DFT results

r²SCAN predicts that the B$_{13}$C$_{3}$Lu$_{4}$Mn$_{4}$(20$\bar{1}$) surface [Pm, monoclinic] has a surface energy of 2.87 J/m2.
r²SCAN predicts that Cu$_{3}$F$_{12}$K$_{2}$Sr [R$\bar{3}$m, rhombohedral] has a states at the Fermi level of 0.22 per eV per atom.
PET-MAD-S 1.6 (machine-learned potential) predicts that CuHfIr [Cmcm, orthorhombic] (biaxially strained by -1.5% in the (010) plane) has a lowest optical phonon at the zone centre (negative if imaginary) of 87.08 cm⁻¹.
r2SCAN+rVV10 with HSE06 band edges gives Ba$_{2}$ZrO$_{4}$(001) grown on Cu$_{2}$CdGeTe$_{4}$(001) a valence offset (film less substrate) of -1.91 eV and a conduction offset (film less substrate) of 2.18 eV.
r²SCAN predicts that ThSiO4 [P21/c] has an elastic constant (C11) of 325 GPa, an elastic constant (C12) of 97.4 GPa, an elastic constant (C13) of 99.4 GPa, an elastic constant (C22) of 288 GPa, an elastic constant (C23) of 113 GPa and an elastic constant (C33) of 257 GPa.
r²SCAN predicts that TaMo5 [Cmmm] has a plasma frequency of 6.97 eV, a rms Fermi velocity of 7.95 ×10⁵ m/s, a resistivity times mean free path of 8.57 ×10⁻¹⁶ Ω m², a lowest plasma frequency of 6.85 eV, a highest plasma frequency of 7.19 eV and a resistivity times mean free path along best axis of 8.30 ×10⁻¹⁶ Ω m².
r²SCAN predicts that Na3Ir4Si4 [I4/mmm] has a density of 8.13 g/cm³, a cohesive energy of 5.20 eV/atom and a states at Fermi level of 0.217 per eV per atom.
r²SCAN predicts that La2MgAg3Ga4 [P-4m2] has a states at the Fermi level of 0.49 per eV per atom.
r²SCAN predicts that CaCeH$_{6}$Re [F$\bar{4}$3m, cubic] has an electrons per atom (filled shells, Ce 5d) of 1.9, a band centre from the valence band top (filled shells, Ce 5d) of -3.87 eV, an electrons per atom (filled shells, Ce 4f) of 1.2, a band centre from the valence band top (filled shells, Ce 4f) of -0.26 eV, an electrons per atom (filled shells, Re 5d) of 6.5 and a band centre from the valence band top (filled shells, Re 5d) of -2.19 eV.
MACE-MPA-0 (machine-learned potential) gives FeRbTe$_{2}$ [C2/c, monoclinic] an elastic Debye temperature of 103.1 K.
r²SCAN predicts that Fr2ThF6 [Immm] has a nearest neighbours (Th–F) of 2.27 Å and a nearest neighbours (Fr–F) of 3.05 Å.
r²SCAN predicts that Ge$_{8}$LiMn$_{9}$Te$_{18}$ [Cmmm, orthorhombic] has a density of 5.52 g/cm³, an energy above competing phases of 62 meV/atom, a cohesive energy of 3.17 eV/atom and a states at Fermi level of 0.18 per eV per atom.
Boltzmann equation in r2SCAN+rVV10 gives perovskite CaS$_{3}$Zr a share of the lattice thermal conductivity that is tunnelling between modes at 300 K by the Boltzmann equation in r2SCAN of 16.34 %, a ratio of the best direction's lattice thermal conductivity to the worst's at 300 K by the Boltzmann equation in r2SCAN of 1.11, a lattice thermal conductivity in its worst direction at 300 K by the Boltzmann equation in r2SCAN of 2.17 W/(m K), a mean width of the phonons, as a share of their frequency, at 300 K by the Boltzmann equation in r2SCAN of 2.93 % and a mean lattice thermal conductivity at 300 K by the Boltzmann equation in r2SCAN of 2.30 W/(m K).
PET-MAD-S 1.6 (machine-learned potential) predicts that a neutral vacancy on the Nb sublattice in AsCNbTi [P6$_{3}$mc, hexagonal] (32-atom host supercell, chemical potentials taken from the elemental phases) has a formation energy of 3.68 eV.
HSE06 predicts that Ra2SO [Imm2] has a mean electron effective mass of 0.27 m_e.
r2SCAN+rVV10 shifted to the HSE06 gap gives C$_{14}$H$_{11}$Br$_{2}$Cu$_{2}$N$_{5}$ [P$\bar{1}$, triclinic] a computed onset above band gap of 0.02 eV, an onset of direct absorption at 10 per μm of 2.58 eV, a direct absorption at 589 nm of 6.3 per μm and an efficiency of an ideal solar cell 0.5 μm thick by direct absorption of 30.0 %.